DFT results

compound, symmetry, functional, result
Li2NbSe2, P-4m2, r2SCAN, cell volume 102.3 Å³; number of formula units Z 1
BrH2Lu, R-3m, r²SCAN+rVV10, "unit cell volume (hexagonal axes, Z = 6) 347.8 Å³; volume per atom 14.49 Å³"
ordered Cs0.5Rb1.5CoO2, Amm2, PBEsol, unit cell volume (20 atoms) 459.6 Å³; volume per atom 22.98 Å³
CMg3Zr5, P63/mcm, r2SCAN, unit-cell volume 370.4 Å³; number of atoms in the cell 18; volume per atom 20.58 Å³
ordered CdS0.75Se0.25, P3m1, LDA, unit cell volume (8 atoms) 201.5 Å³
Au2InSb2Sn, R3m, PBE, "unit cell volume (hexagonal axes, Z = 3) 473.0 Å³; volume per atom 26.28 Å³"
BH2O4Y, Fdd2, HSE06, conventional cell volume (Z = 8) 533.8 Å³
MoNi6Rh2, P-31m, PBE, unit cell volume 110.6 Å³; number of atoms in the cell 9; volume per atom 12.29 Å³